At the r2SCAN+rVV10 level, amorphous Si78Ge12Al10 oxide (remark: a learned potential made the glass; this method failed its lab check; its conductivities tend to be low) shows a Allen-Feldman thermal conductivity at 300 K of 0.829 W/(m K) and a thermal diffusivity at 300 K of 0.497 mm²/s.